First-principles data

Compound  Symmetry  Theory  Result
K2UReO6  Fm-3m  DFT (r2SCAN)  volume of the conventional unit cell (Z = 4) 557.2 Å³
BaH2  Pnma  DFT (LDA)  volume of the conventional unit cell 203.2 Å³; number of atoms in the cell 12
In3GaTe3S  P1  DFT (LDA)  volume of the conventional unit cell 206.8 Å³; number of atoms in the cell 8
LiVTc2O6  Pnnm  r²SCAN+U  volume of the conventional unit cell (Z = 2) 201.2 Å³; volume per atom 10.06 Å³
MgLa12Fe6  Immm  DFT-PBE  volume of the conventional unit cell 1076 Å³; number of atoms in the cell 38; volume per atom 28.32 Å³
MgZn2S3  P3m1  DFT-PBE  volume of the conventional unit cell (12 atoms) 254.0 Å³
KTi(SO4)2  C2/m  r²SCAN+U  volume of the conventional unit cell (24 atoms) 340.8 Å³
K3CuCr2O8  P-3m1  SevenNet-0 (machine-learned potential)  volume of the conventional unit cell (Z = 1) 216.6 Å³; volume per atom 15.47 Å³
BaHgIn3  I-4m2  MACE-MPA-0 (machine-learned potential)  volume of the conventional unit cell (Z = 2) 306.0 Å³
Mn12Ge5  I4/m  DFT (r2SCAN)  volume of the conventional unit cell 532.4 Å³; number of atoms in the cell 34
RbNaZnO2  C2/c  r²SCAN+D3(BJ)  volume of the conventional unit cell (Z = 4) 307.2 Å³
NaInSnO4  Pnma  r²SCAN+rVV10  volume of the conventional unit cell (Z = 4) 343.8 Å³; volume per atom 12.28 Å³
RbK2OI  P4/mmm  DFT (r2SCAN)  volume of the conventional unit cell 157.2 Å³; number of formula units Z 1
RbZn2Al2  I4/mmm  DFT-PBEsol  volume of the conventional unit cell 225.3 Å³; number of formula units Z 2
NbIr3  P63/mmc  hybrid DFT (HSE06)  volume of the conventional unit cell (Z = 2) 116.8 Å³; volume per atom 14.60 Å³
GeP2  Pmc21  DFT (r2SCAN)  volume of the conventional unit cell (Z = 4) 282.4 Å³; volume per atom 23.53 Å³
K4ZnPAs  R3m  DFT-PBEsol  volume of the conventional unit cell (hexagonal axes) 723.6 Å³; number of formula units Z 3
zircon-type LuVO4  I41/amd  r²SCAN+rVV10  volume of the conventional unit cell (24 atoms) 303.1 Å³
NaTaF6  P42/mcm  r²SCAN0+SOC  volume of the conventional unit cell (Z = 2) 216.1 Å³
Hf3ZrFe4Cu2  P1  DFT (r2SCAN)  volume of the conventional unit cell 151.2 Å³; number of formula units Z 1; volume per atom 15.12 Å³
cubic perovskite RbUO3  -  DFT (r2SCAN)  volume of the conventional unit cell 81.18 Å³; number of atoms in the cell 5; volume per atom 16.24 Å³
Pt3Au  Cmmm  CHGNet 0.3.0 (machine-learned potential)  volume of the conventional unit cell 131.1 Å³; number of formula units Z 2
Mn3Ni5As4  Pm  DFT (r2SCAN)  volume of the conventional unit cell 159.6 Å³; number of atoms in the cell 12; volume per atom 13.30 Å³
LaPt3P  P4mm  vdW-DF2  volume of the conventional unit cell 103.3 Å³; number of formula units Z 1; volume per atom 20.66 Å³
Ga4NAsPSb  C2  hybrid DFT (HSE06)  volume of the conventional unit cell 317.0 Å³; number of atoms in the cell 16
Ba2ZrRuO6  P4/mmm  DFT (r2SCAN)  volume of the conventional unit cell 139.4 Å³; number of atoms in the cell 10
Nb2S5  Pmma  DFT (r2SCAN)  volume of the conventional unit cell (14 atoms) 316.1 Å³
RbTa7Mo2N10  P-6m2  r²SCAN+rVV10  volume of the conventional unit cell 221.4 Å³; number of atoms in the cell 20
Pt2AgSn  P4/mmm  DFT (r2SCAN)  volume of the conventional unit cell (Z = 1) 67.44 Å³
AgGeF3  Pa-3  DFT (r2SCAN)  volume of the conventional unit cell (Z = 8) 732.8 Å³
In6NSb3As2  Cm  DFT (r2SCAN)  volume of the conventional unit cell (24 atoms) 693.6 Å³; volume per atom 28.90 Å³
ScGe2InTe5  P3m1  DFT (LDA)  volume of the conventional unit cell 242.4 Å³; number of atoms in the cell 9